Within r2SCAN+rVV10, tetragonal Ga2SnBi2 [#139] is found to have an energy above the convex hull of 176 meV/atom, an E_coh per atom of 2.75 eV atom⁻¹, a DOS at E_F of 0.44 per eV per atom, a bare electronic specific heat coefficient γ of 5.15 mJ/(mol K²), a density of 8.72 g/cm3 and an energy of formation including the spin-orbit interaction of 0.186 eV atom⁻¹.

Within r2SCAN, monoclinic CuIn2 [#15] is found to have an energy above the convex hull of 56 meV/atom, an E_coh per atom of 2.92 eV atom⁻¹, a DOS at E_F of 0.34 per eV per atom, a bare electronic specific heat coefficient γ of 2.43 mJ/(mol K²) and a density of 8.30 g/cm3.

tetragonal Cu4TiTe4 [#121] was studied in r2SCAN, where its vib. entropy (50 K) equals 51.3 J/(mol K), its vib. entropy (100 K) equals 138.6 J/(mol K), its vib. entropy (200 K) equals 268.2 J/(mol K), its vib. entropy (298 K) equals 351.9 J/(mol K), its vib. entropy (600 K) equals 504.9 J/(mol K) and its vib. entropy (1000 K) equals 619.2 J/(mol K).

monoclinic Cu(IO3)2·2H2O [#14] was studied in r2SCAN+rVV10, where its C_V at 50 K equals 48 J/(mol K), its C_V at 100 K equals 110 J/(mol K), its C_V at 200 K equals 186 J/(mol K), its C_V at 298 K equals 231 J/(mol K), its C_V at 600 K equals 297 J/(mol K) and its C_V at 1000 K equals 330 J/(mol K).

Within a learned potential, harmonic, at constant volume, without any electrons' part, on a structure that the potential relaxed and DFT didn't, rhombohedral Y7CdIn8Te16 [#166] (element: Cd) is found to have a harmonic phonon heat capacity at 298 K calculated with a machine-learned potential of 784 J/(mol K).

monoclinic Sb2Se3 [#12] was studied in r2SCAN+rVV10, where its C_V at 50 K equals 60.5 J/(mol K), its C_V at 100 K equals 98.5 J/(mol K), its C_V at 200 K equals 117.0 J/(mol K), its C_V at 298 K equals 121.0 J/(mol K), its C_V at 600 K equals 124.0 J/(mol K) and its C_V at 1000 K equals 124.5 J/(mol K). Measurements on Sb2Se3 (Pnma) find a heat capacity of 29.871 cal/(mol K) (298 K).

Within r2SCAN, orthorhombic SrAgGa2Sn [#44] is found to have an energy above the convex hull of 29 meV/atom, an E_coh per atom of 3.12 eV atom⁻¹, a DOS at E_F of 0.23 per eV per atom, a bare electronic specific heat coefficient γ of 2.70 mJ/(mol K²), a density of 6.45 g/cm3 and an energy of formation including the spin-orbit interaction of -0.402 eV atom⁻¹.

tetragonal YRhPd2B [#123] was studied in r2SCAN, where its energy above the convex hull equals 96 meV/atom, its E_coh per atom equals 5.51 eV atom⁻¹, its DOS at E_F equals 0.67 per eV per atom, its bare electronic specific heat coefficient γ equals 7.95 mJ/(mol K²) and its density equals 9.01 g/cm3.

monoclinic Pt3Sn2Ge2 [#12] was studied in r2SCAN, where its energy above the convex hull equals 63 meV/atom, its E_coh per atom equals 4.90 eV atom⁻¹, its DOS at E_F equals 0.33 per eV per atom, its bare electronic specific heat coefficient γ equals 5.53 mJ/(mol K²), its density equals 11.5 g/cm3 and its energy of formation including the spin-orbit interaction equals -0.405 eV atom⁻¹.

tetragonal Hf4Fe3Rh [#123] was studied in PBEsol+DMFT, where its γ equals 25.264 mJ/(mol K²).

TiTa2V3N6 [P3m1] was studied in PBEsol+DMFT, where its γ equals 9.18 mJ/(mol K²).

Within r2SCAN, orthorhombic TiSnBi [#70] is found to have an energy above the convex hull of 81 meV/atom, an E_coh per atom of 3.57 eV atom⁻¹, a DOS at E_F of 0.55 per eV per atom, a bare electronic specific heat coefficient γ of 3.87 mJ/(mol K²), a density of 8.96 g/cm3 and an energy of formation including the spin-orbit interaction of -0.140 eV atom⁻¹.

Within r2SCAN, MgHfZn6 [Amm2] is found to have an energy above the convex hull of 51 meV/atom, an E_coh per atom of 2.26 eV atom⁻¹, a DOS at E_F of 0.31 per eV per atom, a bare electronic specific heat coefficient γ of 5.76 mJ/(mol K²), a density of 7.84 g/cm3 and an energy of formation including the spin-orbit interaction of -0.145 eV atom⁻¹.

Ca3PN [Pnma] was studied in r2SCAN, where its C_V at 50 K equals 22.5 J/(mol K), its C_V at 100 K equals 60.5 J/(mol K), its C_V at 200 K equals 98.0 J/(mol K), its C_V at 298 K equals 111.0 J/(mol K), its C_V at 600 K equals 121.0 J/(mol K) and its C_V at 1000 K equals 123.5 J/(mol K).

monoclinic SrMg2Zr3N6 [#12] was studied in PET-OMAD-S (machine-learned potential), where its α_V/3 (300 K) equals 12.47 10⁻⁶/K, its mode-averaged Grüneisen parameter at T = 300 K equals 2.316, its C_p(300 K) equals 246.8 J/(mol K) and its entropy S at T = 298.15 K equals 242.5 J/(mol K).

Within r2SCAN, tetragonal Ta5As4 [#87] is found to have a C_V at 50 K of 58.5 J/(mol K), a C_V at 100 K of 143.1 J/(mol K), a C_V at 200 K of 198.0 J/(mol K), a C_V at 298 K of 211.5 J/(mol K), a C_V at 600 K of 221.4 J/(mol K) and a C_V at 1000 K of 223.2 J/(mol K).

the (100) tetragonal MoCo2Pt surface [#119] (3.7 Å thick layer) was studied in PBEsol+DMFT, where its γ equals 51.68 mJ/(mol K²).

Within r2SCAN, cubic HoCu4Cd [#216] is found to have an energy above the convex hull of 0.0 meV/atom, a DOS at E_F of 0.43 per eV per atom, a bare electronic specific heat coefficient γ of 6.12 mJ/(mol K²) and a density of 9.77 g/cm3.

Within r2SCAN, monoclinic YCuSnSe3 [#11] is found to have a C_V at 50 K of 66.0 J/(mol K), a C_V at 100 K of 114.6 J/(mol K), a C_V at 200 K of 139.2 J/(mol K), a C_V at 298 K of 144.6 J/(mol K), a C_V at 600 K of 148.2 J/(mol K) and a C_V at 1000 K of 149.4 J/(mol K).

Ga2VO4 [Imma] was studied in r2SCAN+U, where its vib. entropy (50 K) equals 4.2 J/(mol K), its vib. entropy (100 K) equals 21.0 J/(mol K), its vib. entropy (200 K) equals 70.0 J/(mol K), its vib. entropy (298 K) equals 116.2 J/(mol K), its vib. entropy (600 K) equals 220.5 J/(mol K) and its vib. entropy (1000 K) equals 305.2 J/(mol K).

Within PBEsol, tetragonal Ti2MoNi [#123] is found to have an entropy S at T = 298.15 K of 122.44 J/(mol K).

Within r2SCAN+rVV10, monoclinic AgMgSn2Te4 [#10] is found to have an energy above the convex hull of 31 meV/atom, an E_coh per atom of 3.14 eV atom⁻¹, a DOS at E_F of 0.20 per eV per atom, a bare electronic specific heat coefficient γ of 3.68 mJ/(mol K²), a density of 6.50 g/cm3 and an energy of formation including the spin-orbit interaction of -0.392 eV atom⁻¹.

NbTiMoS6 [P3m1] was studied in PBEsol+DMFT, where its γ equals 7.137 mJ/(mol K²).

monoclinic UZrS4 [#12] was studied in r2SCAN+rVV10, where its energy above the convex hull equals 76 meV/atom, its E_coh per atom equals 5.77 eV atom⁻¹, its DOS at E_F equals 0.33 per eV per atom, its bare electronic specific heat coefficient γ equals 4.62 mJ/(mol K²), its density equals 5.02 g/cm3 and its energy of formation including the spin-orbit interaction equals -1.727 eV atom⁻¹.

Within PET-MAD, harmonic, at constant volume, on a structure that the potential relaxed and DFT didn't, InRhTiO5 [P21/c] is found to have a harmonic phonon heat capacity at 298 K calculated with a machine-learned potential of 151.2 J/(mol K).

Within r2SCAN+U, orthorhombic Sr3CuFe2O8 [#25] is found to have a C_V at 50 K of 49 J/(mol K), a C_V at 100 K of 139 J/(mol K), a C_V at 200 K of 246 J/(mol K), a C_V at 298 K of 293 J/(mol K), a C_V at 600 K of 333 J/(mol K) and a C_V at 1000 K of 343 J/(mol K).

Within PBEsol+DMFT, hexagonal TaNiP [#194] is found to have a γ of 2.490 mJ/(mol K²).

wurtzite MgTe [P63mc] was studied in r2SCAN+rVV10, quasi-harmonic to first order, at constant pressure, with the electrons' part, if any, where its r2SCAN-calculated heat capacity Cp at 300 K equals 47.0 J/(mol K).

Within r2SCAN+rVV10, amorphous Bi65Ta22W13 oxide (remark: a learned potential made the glass) is found to have a vibrational entropy (300 K) of 3.13 k_B per atom and an energy of zero-point motion of 59.0 meV/atom.

triclinic Mg2V2O7 was studied in r2SCAN, where its B_static equals 86 GPa, its bulk modulus at 0 K equals 82 GPa, its bulk modulus at 300 K equals 74 GPa, its isobaric heat capacity at 300 K equals 201 J/(mol K) and its specific heat capacity at 300 K equals 0.767 J g⁻¹ K⁻¹. As measured, it has a heat capacity of 203.47 J/(mol K) (triclinic, 298 K).

rhombohedral YBi2FeO6 [#146] was studied in r2SCAN+U, where its C_V at 50 K equals 47 J/(mol K), its C_V at 100 K equals 102 J/(mol K), its C_V at 200 K equals 176 J/(mol K), its C_V at 298 K equals 209 J/(mol K), its C_V at 600 K equals 238 J/(mol K) and its C_V at 1000 K equals 245 J/(mol K).

cubic CuV2S4 [#227] was studied in r2SCAN, where its energy above the convex hull equals 20 meV/atom, its E_coh per atom equals 4.58 eV atom⁻¹, its DOS at E_F equals 0.53 per eV per atom, its bare electronic specific heat coefficient γ equals 8.75 mJ/(mol K²) and its density equals 4.07 g/cm3. In experiments on it, the density is 4.12 g/cm³ (spinel, X-ray density).